DFT results

α-Pr by DFT-r2SCAN → intensity reflection coefficient at 450 nm 66 %, intensity reflection coefficient at 550 nm 65 %, intensity reflection coefficient at 633 nm 64 %, intensity reflection coefficient at 650 nm 64 %
La2Bi2TeSe (P4mm, No. 99) by r²SCAN+rVV10 → intensity reflection coefficient at 450 nm 36 %, intensity reflection coefficient at 550 nm 34 %, intensity reflection coefficient at 633 nm 28 %, intensity reflection coefficient at 650 nm 29 %
ErFe2B2 (I4/mmm, No. 139) by DFT-r2SCAN → intensity reflection coefficient at 450 nm 49 %, intensity reflection coefficient at 550 nm 53 %, intensity reflection coefficient at 633 nm 52 %, intensity reflection coefficient at 650 nm 52 %
Pt5Cu (Cmmm, No. 65) by DFT-r2SCAN → intensity reflection coefficient at 450 nm 70 %, intensity reflection coefficient at 550 nm 74 %, intensity reflection coefficient at 633 nm 76 %, intensity reflection coefficient at 650 nm 76 %
Sc4IrGa12 (Im-3m) by DFT-r2SCAN → intensity reflection coefficient at 450 nm 51 %, intensity reflection coefficient at 550 nm 56 %, intensity reflection coefficient at 633 nm 58 %, intensity reflection coefficient at 650 nm 59 %
Pd5Pt4 (I4/mmm) by DFT-r2SCAN → intensity reflection coefficient at 450 nm 70 %, intensity reflection coefficient at 550 nm 78 %, intensity reflection coefficient at 633 nm 80 %, intensity reflection coefficient at 650 nm 80 %
VSiP (C2/m) by DFT-r2SCAN → intensity reflection coefficient at 450 nm 54 %, intensity reflection coefficient at 550 nm 52 %, intensity reflection coefficient at 633 nm 55 %, intensity reflection coefficient at 650 nm 55 %
Pd8Bi2Te (C2/m, No. 12) by DFT-r2SCAN → intensity reflection coefficient at 450 nm 51 %, intensity reflection coefficient at 550 nm 55 %, intensity reflection coefficient at 633 nm 58 %, intensity reflection coefficient at 650 nm 59 %
Ba2Pt3Zn6 (P-62m, No. 189) by DFT-r2SCAN → intensity reflection coefficient at 450 nm 54 %, intensity reflection coefficient at 550 nm 56 %, intensity reflection coefficient at 633 nm 65 %, intensity reflection coefficient at 650 nm 65 %
YCu2Al (Fm-3m, No. 225) by DFT-r2SCAN → intensity reflection coefficient at 450 nm 43 %, intensity reflection coefficient at 550 nm 45 %, intensity reflection coefficient at 633 nm 50 %, intensity reflection coefficient at 650 nm 51 %
TiPdCu (Pnma, No. 62) by DFT-r2SCAN → intensity reflection coefficient at 450 nm 48 %, intensity reflection coefficient at 550 nm 49 %, intensity reflection coefficient at 633 nm 49 %, intensity reflection coefficient at 650 nm 49 %
Y3Au4Zn4 (Immm) by DFT-r2SCAN → intensity reflection coefficient at 450 nm 49 %, intensity reflection coefficient at 550 nm 62 %, intensity reflection coefficient at 633 nm 68 %, intensity reflection coefficient at 650 nm 68 %